DFT results

Within r2SCAN, AgGa3Al12 (P4/mmm) is found to have a formation enthalpy of 0.12 eV atom⁻¹.
trigonal GeAs4Se7 (P-3m1) was studied in GW (G₀W₀@r2SCAN), where its calculated E_g (direct) equals 0.68 eV, its VBM quasiparticle weight Z equals 0.76, its CBM quasiparticle weight Z equals 0.76, its calculated band gap including spin-orbit coupling equals 0.61 eV and its calculated spin-orbit-corrected direct band-gap energy equals 0.63 eV.
triclinic C4H10N16O8 (P-1) was studied in r2SCAN+rVV10, where its ∂E_g/∂p equals -105 meV/GPa, its calculated volumetric deformation potential of the energy gap equals 2.04 eV, its calculated dE_g^dir/d ln V equals 2.04 eV and its inverse volume compressibility equals 19.4 GPa.
Within LDA+U, cubic TlMnF3 (Pm-3m) (remark: doubtful) is found to have a directional harmonic mean hole mass ⟨1/m_h*⟩⁻¹ of 3.218 m_0.
perovskite SrNbO2N was studied in r2SCAN, where its m_e* equals 0.49 m_0.
MnNbVO6 (P21/m) was studied in r2SCAN+U, where its hull distance equals 38 meV atom⁻¹ and its density equals 4.53 g/cc.
trigonal Sc4Pt2Cu3 (P-3m1) was studied in r2SCAN, where its D(E_F) equals 0.62 per eV per atom.
Sr2ScNbO6 (Fm-3m) was studied in vdW-DF2, where its bulk modulus B equals 144 GPa.
tetragonal YSc2ZrO (P4/mmm) was studied in r2SCAN, where its O quadrupolar coupling constant C_Q (absolute value) equals 0.431 MHz and its highest NQR transition frequency for O equals 0.128 MHz.
Within r2SCAN, TaRhNiCu (I-4m2) is found to have an e-ph resistivity at 300 K (I ∥ ab) of 16.40 μΩ·cm, a c-axis ρ_e-ph at 300 K of 7.644 μΩ·cm, a total EPC strength λ of 0.222 and an electronic mean free path ℓ at 300 K of 9.916 nm.
Heusler NbNi2Ga was studied in N12, where its lowest zone-center optical phonon frequency (negative if imaginary) equals 136.6 cm^-1.
Within r2SCAN+rVV10, cubic La3BiSe3 (Pm-3m) is found to have a net spin moment of 0.00 μB/atom.
Within HSE06, an orthorhombic SrO2(100) slab (Immm) (18.9 Å film) is found to have an average distance from each atom to its closest neighbor of 1.823 Å, a film thickness (nucleus to nucleus) of 16.71 Å and a shortest interatomic contact of 1.467 Å.
orthorhombic CdAsP (I2_12_12_1) was studied in r2SCAN, where its V/N equals 23.8 Å³/atom.
Within r2SCAN+U, BaBi2CoO2(PO4)2 (P21/c) is found to have a hull distance of 0.0 meV atom⁻¹, a density of 6.30 g/cc and an E_form (SOC) of -2.239 eV atom⁻¹.
Within r2SCAN, trigonal Fe2Co3Ge (P-3m1) is found to have a lowest zone-center optical phonon frequency (negative if imaginary) of 182.2 cm^-1.